Calculated properties

With PET-OMat-S (machine-learned potential), we obtain for ordered Ga0.6In0.4Bi (No. 119) (+0.8% biaxial strain in the (100) plane) a lowest Γ-point phonon frequency excluding acoustic modes (imaginary reported as negative) of 19.50 cm^-1.
Calculations on Na3O8TcY3 (No. 166) with r²SCAN shifted to the HSE06 gap yield a n(E ⊥ c) at 589 nm of 1.94 and a refractive index for 589 nm light polarised parallel to the c-axis of 1.79.
Calculations on IK3Ni2O9 (No. 194) with r²SCAN+U yield a computed Eg^dir of 1.75 eV.
Calculations on AgSrZn (No. 189) with PET-MAD-S 1.6 (machine-learned potential) yield an elastic constant C44 of 25.48 GPa, a Poisson's ratio (Voigt–Reuss–Hill average) of 0.330, a longitudinal wave speed cL in a polycrystal of 3.162 km s⁻¹, a polycrystalline transverse sound velocity of 1.592 km s⁻¹ and a θD from elastic constants of 182.8 K.